Simulation summary

formula, symmetry, functional, remark, net magnetic moment [μB/formula unit]
BaWO3F2, "Pmmn, no. 59", HSE, -, 0.00
cesium chromium sulfide Cs2Cr3S4, "Cm, no. 8", r2SCAN+rVV10, -, 0.00
thallium tin sulfide TlSnS3, "P-1, no. 2", r2SCAN+rVV10, -, 0.00
magnesium nickel platinum oxide Mg4Ni2PtO8, "C2/m, no. 12", r2SCAN+U, -, 0.00
AgGaSe2, P-4m2, HSE06+D3, -, 0.00
Dy4AsS3, "Pm-3m, no. 221", r²SCAN, 4f moments left out, 0.00
niobium selenide Nb3Se2, "I4/mmm, no. 139", r2SCAN+rVV10, -, 0.00
BaSbO3, "R-3, no. 148", r²SCAN, -, 0.00
titanium zinc carbide Ti3ZnC, "Pm-3m, no. 221", r²SCAN, -, 0.00
hexagonal perovskite RbCoCl3, -, r²SCAN, other calculations of this phase find no net moment, 3.0
sodium chromium telluride NaCr2Te4, "R-3m, no. 166", r2SCAN+rVV10, -, 0.00
zinc aluminum selenide ZnAl2Se3, "P3m1, no. 156", HSE06+D3, -, 0.00